Calculated properties

Task: estimate the PBEsol result for the Nb-Ru-Al compound NbRu2Al3 [P4/mmm].
Answer: cell volume 85.52 Å³ and number of formula units Z 1

Q: What does PBEsol give for Zr2PN [P6_3/mmc]?
A: The cell volume V is 118.1 Å³ and the number of atoms in the cell is 8.

Q: What does r2SCAN+D3 give for LaCe3O4Cl4 [P4mm]?
A: The volume of the unit cell (12 atoms) is 227.6 Å³.

Task: estimate the PBE+D3(BJ) result for WNbSe2Te2 [P-6m2].
Answer: cell volume V 134.8 Å³, number of formula units Z 1 and volume per atom 22.46 Å³

Q: What does PBE give for Hf3Ta2Ir3 [P63/mcm]?
A: The cell volume (Z = 2) is 294.1 Å³.

Task: estimate the MACE-MPA-0+D3(BJ) (machine-learned potential) result for InGa2SbAs2 [P3m1].
Answer: unit cell volume (Z = 1) 161.0 Å³

Q: What does HSE06 give for Cu5Al7 [Amm2]?
A: The cell volume V (24 atoms) is 338.8 Å³.

Q: What does LDA give for Ga2Al2P3Sb [R3m]?
A: The unit-cell volume (hexagonal axes) is 522.3 Å³, the number of atoms in the cell is 24 and the volume per atom is 21.76 Å³.

Q: What does r2SCAN+rVV10 give for PNO2F6 [C2/m]?
A: The volume of the conventional unit cell is 227.3 Å³ and the number of atoms in the cell is 20.

Task: estimate the r2SCAN result for the Zr-Pt-Zn-In compound Zr3Pt3ZnIn2 [Amm2].
Answer: cell volume (Z = 2) 339.1 Å³ and volume per atom 18.84 Å³

Task: estimate the PBE result for zirconium nitride (ZrN) [P6_3/mmc].
Answer: volume of the unit cell 48.54 Å³ and number of formula units Z 2

Q: What does r2SCAN give for MgMnCu2S4 (magnesium manganese copper sulfide) [I-42m]?
A: The unit cell volume is 308.6 Å³ and the number of atoms in the cell is 16.

Task: estimate the HSE06+D3 result for the Ca-Mg-Bi compound CaMg2Bi2 [R-3m].
Answer: conventional cell volume (hexagonal axes, Z = 3) 435.8 Å³

Task: estimate the PBE result for carbon (C) [Fd-3m].
Answer: volume of the conventional unit cell (8 atoms) 46.38 Å³ and volume per atom 5.798 Å³

Q: What does r2SCAN give for half-Heusler MgPtSn?
A: The unit cell volume (12 atoms) is 249.7 Å³ and the volume per atom is 20.81 Å³.

Task: estimate the PBEsol result for ordered Hf0.2Ti0.8C [C2/m].
Answer: cell volume V 207.7 Å³, number of atoms in the cell 20 and volume per atom 10.39 Å³